When HfN₄Y₃ (Cmmm, #65) is calculated with DFT (r2SCAN), the magnetic moment is 0.00 μB per formula unit.
We ran DFT (LDA) on CoFe₃NiPt (P3m1, #156) (remark: another spin order may be lower) and found that its magnetic moment is 9.77 μB per formula unit.
When CaBe2N2 (I4/mcm) is calculated with DFT (r2SCAN), the magnetic moment is 0.00 μB per formula unit.
We ran HSE06+D3 on chalcopyrite AgAlS₂ (I4̄2d, #122) and found that its magnetic moment is 0.00 μB per formula unit.